Computed values

With r2SCAN, we obtain for FeSi (space group R-3m) a direction-averaged CLTE at room temperature of 8.351 ppm/°C, a thermodynamic Grüneisen parameter γ_th at room temperature of 2.001, a C_p at room temperature of 42.14 J/(mol K) and an entropy at 298.15 K of 36.92 J/(mol K). Measurements on FeSi (P213) find a linear thermal expansion coefficient of 12.7 10⁻⁶/K (293 to 1343 K) and a heat capacity of 11.4 cal/(mol K) (298 K). Measurements on FeSi (ε, P213) find a standard entropy of 11 cal/(mol K) (298 K).

With r2SCAN, we obtain for Ti6Nb5Pt (space group Immm) a hull distance of 90 meV/atom, an energy of cohesion of 5.64 eV per atom, a DOS at E_F of 1.45 per eV per atom, a bare linear specific-heat coefficient γ_b of 41.2 mJ/(mol K²), a ρ of 7.74 g/cm3 and a formation energy with SOC of -0.143 eV per atom.